potassium metagallate (space group Pbca) by DFT-HSE06 => calculated smallest direct gap 4.94 eV, calculated band gap with SOC 4.94 eV, mass per unit volume 3.83 g/cm^3, energy above the convex hull of competing phases -132 meV per atom; vs lab value: density = 3.78 g/cm³
GaMoSbO6 (space group P42nm) by DFT-r2SCAN => Weiss temperature θ_W -131 K